| compound | space group | system | method | remark | formation energy with Fermi level at valence band top (charge +1) [eV] | formation energy with Fermi level at valence band top (charge 0) [eV] | formation energy with Fermi level at valence band top (charge -1) [eV] |
|---|---|---|---|---|---|---|---|
| Au2O(SeO3)2 | Pba2 | F_O center, Wyckoff 2a, (x, y, z) = (0, 0, 0.69), μi fixed by the compound's decomposition products | r2SCAN+rVV10 with HSE06 band edges | further charges may be stable | -0.94 | 0.70 | 3.07 |